DFT results

Ca₂BeSeO₄F₄ (I-4m2, #119) was studied in DFT-r2SCAN, where its volume of the unit cell equals 309.6 Å³ and its number of formula units Z equals 2. disilicon dinitride oxide (Cmc2₁, #36) was studied in SCAN, where its volume of the conventional unit cell equals 236.2 Å³ and its number of atoms in the cell equals 20. Within BEEF-vdW, chalcopyrite silver aluminum sulfide is found to have a unit cell volume (Z = 4) of 352.8 Å³. Mo₃WSe₄I₄ (R3m, #160) was studied in optB86b-vdW, where its cell volume V (hexagonal axes) equals 869.0 Å³ and its number of atoms in the cell equals 36. Within DFT-r2SCAN, VRuCoGa (F-43m) is found to have a unit cell volume of 202.6 Å³ and a number of atoms in the cell of 16. Within DFT-r2SCAN, La₄Mg₃Sn intermetallic (R-3m, #166) is found to have a unit cell volume (hexagonal axes) of 750.5 Å³, a number of atoms in the cell of 24 and a volume per atom of 31.27 Å³. dipotassium sodium hexafluoroaluminate (Fm-3m, #225) was studied in DFT-r2SCAN, where its unit-cell volume equals 528.0 Å³ and its number of formula units Z equals 4. Within DFT-HSE06, In₃BN₄ (P-43m, #215) is found to have a volume of the unit cell of 98.94 Å³ and a number of atoms in the cell of 8. Within DFT-r2SCAN, the potassium bismuth oxide K₅BiO₅ (C2/m, #12) is found to have a volume of the conventional unit cell (Z = 2) of 414.8 Å³. HgMgSeTe (Pmm2, #25) was studied in DFT-PBEsol, where its volume of the conventional unit cell equals 122.3 Å³ and its number of atoms in the cell equals 4. C14Cl8S2 (P21/c) was studied in SevenNet-l3i5+D3(BJ) (machine-learned potential), where its volume of the conventional unit cell equals 813.4 Å³, its number of formula units Z equals 2 and its volume per atom equals 16.95 Å³. TlBiO3 (Pna21) was studied in rev-vdW-DF2, where its unit cell volume (20 atoms) equals 308.6 Å³ and its volume per atom equals 15.43 Å³.